[PBEsol] orthorhombic Zr3MoRu2Si3 [No. 38]: cell volume = 284.1 Å³, number of formula units Z = 2, volume per atom = 15.78 Å³